Computed values

B1 Ir1 Zn1 (P2_1/m) by r2SCAN → reflectance (450 nm) 43 %, reflectance (550 nm) 49 %, reflectance (633 nm) 49 %, reflectance (650 nm) 49 %
Ga1 Ir2 Ni4 Si1 (P-4m2) by r2SCAN → reflectance (450 nm) 59 %, reflectance (550 nm) 60 %, reflectance (633 nm) 62 %, reflectance (650 nm) 61 %
Cu2 Er2 In1 (P4/mbm) by r2SCAN → reflectance (450 nm) 48 %, reflectance (550 nm) 48 %, reflectance (633 nm) 57 %, reflectance (650 nm) 58 %
Fe5 Ni1 Si2 (P-4m2) by r2SCAN → reflectance (450 nm) 55 %, reflectance (550 nm) 53 %, reflectance (633 nm) 56 %, reflectance (650 nm) 56 %
Pd2Cu2Au3 (C2/m) by r2SCAN → reflectance (450 nm) 52 %, reflectance (550 nm) 58 %, reflectance (633 nm) 62 %, reflectance (650 nm) 62 %
CaRh2Ga2 (P4/nmm) by r2SCAN → reflectance (450 nm) 57 %, reflectance (550 nm) 59 %, reflectance (633 nm) 63 %, reflectance (650 nm) 63 %
N1 O1 Y2 (C2/c) by r2SCAN → reflectance (450 nm) 8 %, reflectance (550 nm) 80 %, reflectance (633 nm) 88 %, reflectance (650 nm) 89 %
Ga2 Pd1 Pt2 Zn1 Zr3 (Amm2) by r2SCAN → reflectance (450 nm) 52 %, reflectance (550 nm) 55 %, reflectance (633 nm) 56 %, reflectance (650 nm) 55 %
B4 La1 Ni1 (I4/mmm) by r2SCAN → reflectance (450 nm) 40 %, reflectance (550 nm) 42 %, reflectance (633 nm) 46 %, reflectance (650 nm) 47 %
Lu7Pd2Te2 (Imm2) by r2SCAN → reflectance (450 nm) 35 %, reflectance (550 nm) 46 %, reflectance (633 nm) 50 %, reflectance (650 nm) 51 %
Ni2 P1 Sn1 (Pnma) by r2SCAN → reflectance (450 nm) 50 %, reflectance (550 nm) 56 %, reflectance (633 nm) 60 %, reflectance (650 nm) 61 %
C3 Hf2 Mo1 (P-3m1) by r2SCAN → reflectance (450 nm) 40 %, reflectance (550 nm) 45 %, reflectance (633 nm) 46 %, reflectance (650 nm) 48 %
Au2 Ba5 O2 (C2/m) by r2SCAN+rVV10 → reflectance (450 nm) 7 %, reflectance (550 nm) 36 %, reflectance (633 nm) 48 %, reflectance (650 nm) 48 %
Ag3 Li1 O6 Ru2 (C2/m) by r2SCAN → reflectance (450 nm) 34 %, reflectance (550 nm) 33 %, reflectance (633 nm) 33 %, reflectance (650 nm) 32 %
Ag5 Al7 La1 (Imm2) by r2SCAN → reflectance (450 nm) 65 %, reflectance (550 nm) 63 %, reflectance (633 nm) 64 %, reflectance (650 nm) 64 %
Fe15 Rh1 (Pm-3m) by r2SCAN → reflectance (450 nm) 50 %, reflectance (550 nm) 53 %, reflectance (633 nm) 54 %, reflectance (650 nm) 54 %
Sr2Zn7 (R-3m) by r2SCAN → reflectance (450 nm) 64 %, reflectance (550 nm) 62 %, reflectance (633 nm) 69 %, reflectance (650 nm) 71 %
Ca1 In1 Pd4 (F-43m) by r2SCAN → reflectance (450 nm) 63 %, reflectance (550 nm) 66 %, reflectance (633 nm) 63 %, reflectance (650 nm) 65 %
VMnIrGa (I-4m2) by r2SCAN → reflectance (450 nm) 56 %, reflectance (550 nm) 56 %, reflectance (633 nm) 52 %, reflectance (650 nm) 53 %
Au1 Ga1 La6 (I4/mmm) by r2SCAN → reflectance (450 nm) 68 %, reflectance (550 nm) 71 %, reflectance (633 nm) 70 %, reflectance (650 nm) 70 %
La4 Pd1 Pt3 (Pmm2) by r2SCAN → reflectance (450 nm) 45 %, reflectance (550 nm) 42 %, reflectance (633 nm) 45 %, reflectance (650 nm) 45 %
LaPd4Ga2 (P42/mnm) by r2SCAN → reflectance (450 nm) 55 %, reflectance (550 nm) 58 %, reflectance (633 nm) 60 %, reflectance (650 nm) 59 %
Au1 Pt2 (P-3m1) by r2SCAN → reflectance (450 nm) 64 %, reflectance (550 nm) 69 %, reflectance (633 nm) 73 %, reflectance (650 nm) 73 %
B2 P1 Ta3 (P6_3/mmc) by r2SCAN → reflectance (450 nm) 47 %, reflectance (550 nm) 49 %, reflectance (633 nm) 50 %, reflectance (650 nm) 50 %